First-principles data

- BaNb2O3(PO4)2 in No. 166: r2SCAN meta-GGA unit cell volume (hexagonal axes, Z = 3) 706.6 Å³
- Al2STe2 in No. 44: TPSS unit cell volume 300.7 Å³, number of atoms in the cell 10, volume per atom 30.07 Å³
- CeCu2Ge2 in I4/mmm: MACE-MPA-0 (machine-learned potential) unit cell volume 176.7 Å³, number of formula units Z 2
- InGeGaTe3 in No. 42: r2SCAN meta-GGA unit cell volume 676.5 Å³, number of atoms in the cell 24
- PdNiSi in P-62m: DFT (PBE) unit cell volume 114.9 Å³, number of atoms in the cell 9
- beta′-MgAg: SevenNet-0 (machine-learned potential) unit cell volume (Z = 1) 37.26 Å³, volume per atom 18.63 Å³
- CuNbO3 in No. 12: HSE06 hybrid DFT unit cell volume 560.0 Å³, number of formula units Z 8
- potassium nickel(IV) periodate in No. 149: r2SCAN+U unit cell volume (9 atoms) 129.2 Å³, volume per atom 14.35 Å³
- Li4Zn4AsP3 in No. 215: DFT (PBE) unit cell volume (12 atoms) 195.3 Å³, volume per atom 16.27 Å³
- Mg2Al2S2Se3 in No. 164: PET-OMAD-S+D3(BJ) (machine-learned potential) unit cell volume (Z = 1) 187.7 Å³, volume per atom 20.86 Å³
- NiCr2Se4 in No. 227: r2SCAN meta-GGA unit cell volume 1104 Å³, number of atoms in the cell 56
- Cu3Cd2Ga in P4132: r2SCAN meta-GGA unit cell volume 355.7 Å³, number of formula units Z 4
- YScGa4N6 in Cm: PET-OMAD-S (machine-learned potential) unit cell volume (24 atoms) 304.3 Å³
- RbMnC3N3 in No. 225: SevenNet-0 (machine-learned potential) unit cell volume (64 atoms) 1026 Å³
- La3Mn2Os3O14 in C2: r2SCAN+U unit cell volume (44 atoms) 567.6 Å³, volume per atom 12.90 Å³
- WBe4Cd3Sn8P16 in I-4: r2SCAN meta-GGA unit cell volume 1430 Å³, number of formula units Z 2, volume per atom 22.34 Å³